Calculated properties

Crystal & Symmetry & Theory & Remark & Result & expt. \\
\hline
tetragonal BaScPd intermetallic & P4/nmm & DFT (r2SCAN) & - & E above hull 107 meV atom⁻¹; atomization energy per atom 3.89 eV atom⁻¹; mass density 4.84 g/cm^3 & - \\
triclinic IrP2O7 & P-1 & DFT (r2SCAN) & - & E above hull 0.0 meV atom⁻¹; atomization energy per atom 5.20 eV atom⁻¹; mass density 4.82 g/cm^3; formation energy per atom including spin-orbit coupling -1.838 eV atom⁻¹; E_coh with spin-orbit coupling 5.14 eV atom⁻¹ & - \\
orthorhombic Rb2PtAuO4 (rubidium platinum gold oxide) & Amm2 & DFT (r2SCAN) & - & E above hull 59 meV atom⁻¹; atomization energy per atom 3.69 eV atom⁻¹; mass density 5.97 g/cm^3; formation energy per atom including spin-orbit coupling -0.960 eV atom⁻¹ & - \\
trigonal Rb3Cu2MgBr9 (rubidium copper magnesium bromide) & P-3m1 & r2SCAN+rVV10 & - & E above hull 43 meV atom⁻¹; atomization energy per atom 3.01 eV atom⁻¹; mass density 4.49 g/cm^3 & - \\
CeCrZrO6 & P42nm & r2SCAN+U & - & E above hull 199 meV atom⁻¹; mass density 5.58 g/cm^3 & - \\
monoclinic SnCs2AsH & P2_1/m & r2SCAN+rVV10 & - & E above hull 1 meV atom⁻¹; atomization energy per atom 2.54 eV atom⁻¹; mass density 4.48 g/cm^3; formation energy per atom including spin-orbit coupling -0.460 eV atom⁻¹ & - \\
Ba3WP4 & Pbca & r2SCAN+rVV10 & - & E above hull 0.0 meV atom⁻¹; atomization energy per atom 4.70 eV atom⁻¹; mass density 4.67 g/cm^3; formation energy per atom including spin-orbit coupling -1.039 eV atom⁻¹ & - \\
Tm2CuB4O10 & P21/c & DFT (r2SCAN) & 4f levels left out & E above hull 1 meV atom⁻¹; mass density 6.69 g/cm^3; net magnetic moment excluding 4f moments 1 μB per formula unit & - \\
cubic CaMgRuH6 (calcium magnesium ruthenium hydride) & F-43m & DFT (r2SCAN) & - & E above hull 19 meV atom⁻¹; atomization energy per atom 3.22 eV atom⁻¹; mass density 3.46 g/cm^3 & - \\
orthorhombic Ca2ZnCrN4 (calcium zinc chromium nitride) & Pmn2_1 & DFT (r2SCAN) & - & E above hull 48 meV atom⁻¹; atomization energy per atom 4.37 eV atom⁻¹; mass density 3.98 g/cm^3 & - \\
orthorhombic Sr2In intermetallic & Pnma & DFT (r2SCAN) & - & E above hull 7 meV atom⁻¹; atomization energy per atom 2.42 eV atom⁻¹; mass density 4.08 g/cm^3 & - \\
monoclinic Ca2MnVO7 (calcium manganese vanadium oxide) & Cm & r2SCAN+U & - & E above hull 98 meV atom⁻¹; mass density 3.10 g/cm^3 & - \\
P4N4Cl8 & P42/n & r2SCAN+rVV10 & - & E above hull 6 meV atom⁻¹; atomization energy per atom 3.52 eV atom⁻¹; mass density 2.30 g/cm^3 & density = 2.18 g/cm³ (pycnometry) \\
rhombohedral Tl2KAsBr6 & R-3 & r2SCAN+rVV10 & - & E above hull 46 meV atom⁻¹; atomization energy per atom 2.69 eV atom⁻¹; mass density 4.88 g/cm^3; formation energy per atom including spin-orbit coupling -0.895 eV atom⁻¹ & - \\
monoclinic CsGeClF2 & P2_1/m & r2SCAN+rVV10 & - & E above hull 61 meV atom⁻¹; atomization energy per atom 3.90 eV atom⁻¹; mass density 3.71 g/cm^3 & - \\
orthorhombic Al4Sb2O9 & Pbam & DFT (r2SCAN) & - & E above hull 0.0 meV atom⁻¹; atomization energy per atom 5.69 eV atom⁻¹; mass density 4.68 g/cm^3; formation energy per atom including spin-orbit coupling -2.681 eV atom⁻¹ & - \\